LiMoO3 (space group R3c) by DFT-r2SCAN → cell volume V (hexagonal axes, Z = 6) 306.9 Å³, volume per atom 10.23 Å³
Ti5Cu6Al (space group Immm) by EAM (force field) (remark: doubtful: it relaxed to a cell whose proportions differ from the given one's by over 8%) → unit-cell volume 351.7 Å³, number of formula units Z 2, volume per atom 14.66 Å³
LaAgPt2Zn2 (space group Cccm) by r2SCAN+SOC → conventional cell volume 442.2 Å³, number of atoms in the cell 24
Cs5AuSOSe (space group P4mm) by DFT-PBEsol → conventional cell volume 378.9 Å³, number of formula units Z 1
CsHg2Zn2Sb3 (space group P63/mmc) by r2SCAN+rVV10 → conventional cell volume 495.0 Å³, number of formula units Z 2, volume per atom 30.94 Å³
Ba2ZnF6 (space group I4/mmm) by DFT-r2SCAN → conventional cell volume 271.3 Å³, number of atoms in the cell 18, volume per atom 15.07 Å³
KCd4P3 (space group R-3m) by r2SCAN+rVV10 → volume of the conventional unit cell (hexagonal axes, 24 atoms) 577.4 Å³
TlHg3Cd3SnAs3Se12 (space group R3) by r2SCAN+rVV10 → unit cell volume (hexagonal axes, Z = 3) 2000 Å³
mercury(II) bromide iodide (space group P212121) by DFT-r2SCAN → volume of the unit cell 466.9 Å³, number of atoms in the cell 12
HfTi3N4 (space group Cmmm) by DFT-r2SCAN → volume of the conventional unit cell 323.8 Å³, number of formula units Z 4
MgHg2ZnTe4 (space group R3m) by DFT-HSE06 → volume of the unit cell (hexagonal axes) 799.4 Å³, number of formula units Z 3, volume per atom 33.31 Å³
Nb3MoRu2 (space group P4/mmm) by MS0 → unit-cell volume (6 atoms) 95.77 Å³
C4MnNTe5 (space group C2/c) by rVV10 → unit-cell volume (Z = 4) 1069 Å³, volume per atom 24.30 Å³
Rb2MnBr4 (space group Fmmm) by SevenNet-l3i5 (machine-learned potential) → unit cell volume (28 atoms) 1004 Å³
Cd2Zn2SSe3 (space group Amm2) by Stillinger-Weber (force field) → volume of the conventional unit cell 390.2 Å³, number of formula units Z 2, volume per atom 24.39 Å³
Ti2AgC (space group R-3m) by DFT-r2SCAN → conventional cell volume (hexagonal axes, Z = 3) 169.6 Å³